Simulation summary

Task: estimate the r²SCAN+rVV10 result for La<sub>4</sub>SiBiTe<sub>2</sub> in P2/m.
Answer: bulk modulus K 58 GPa

Task: estimate the r2SCAN meta-GGA result for rubidium aluminum fluoride (Rb<sub>2</sub>AlF<sub>5</sub>) in P4/mmm.
Answer: bulk modulus K 30 GPa

Q: What does r2SCAN meta-GGA give for gadolinium tantalum oxide (GdTaO<sub>4</sub>) in Cmc2<sub>1</sub>?
A: The bulk modulus K is 119 GPa.

Q: What does r2SCAN meta-GGA give for Sc<sub>2</sub>MnCo<sub>3</sub> intermetallic in P6<sub>3</sub>/mmc?
A: The bulk modulus K is 121 GPa.

Q: What does r2SCAN meta-GGA give for FeIrPd intermetallic in P4/nmm?
A: The bulk modulus K is 220 GPa.

Q: What does r2SCAN meta-GGA give for BaMg<sub>11</sub> intermetallic in I4<sub>1</sub>/amd?
A: The bulk modulus K is 34 GPa.

Task: estimate the r2SCAN meta-GGA result for gallium titanium nitride (Ga<sub>2</sub>Ti<sub>5</sub>N<sub>3</sub>) in R-3m.
Answer: bulk modulus K 185 GPa

Q: What does r2SCAN meta-GGA give for cubic ZrMo<sub>2</sub>O<sub>8</sub> in P2<sub>1</sub>3?
A: The bulk modulus K is 87 GPa.
As measured, ZrMo2O8 (ε) has a bulk modulus of 74 GPa.

Q: What does r²SCAN+U give for MgFeCrO4 in P4122?
A: The bulk modulus K is 180 GPa.

Q: What does r²SCAN+rVV10 give for Bi4Sb2S9 in C2/c?
A: The bulk modulus K is 25 GPa.

Q: What does r2SCAN meta-GGA give for ordered Ga<sub>1.25</sub>Al<sub>1.75</sub>O<sub>4</sub> in P6<sub>3</sub>/mmc?
A: The bulk modulus K is 158 GPa.

Task: estimate the r2SCAN meta-GGA result for strontium bismuth gallium oxide (Sr<sub>2</sub>BiGaO<sub>6</sub>) in P2<sub>1</sub>/c.
Answer: bulk modulus K 145 GPa

Q: What does r²SCAN+rVV10 give for Sn<sub>3</sub>As<sub>2</sub>Se<sub>6</sub> in P-3?
A: The bulk modulus K is 35 GPa.

Q: What does MACE-MPA-0 (machine-learned potential) give for Ta<sub>2</sub>VC<sub>2</sub>Si in I4mm?
A: The bulk modulus K is 215 GPa.

Q: What does r²SCAN+rVV10 give for Ba2AgAsTe in P63/mmc?
A: The bulk modulus K is 43 GPa.

Task: estimate the r²SCAN+rVV10 result for LiPtSbS2 in Pca21.
Answer: bulk modulus K 76 GPa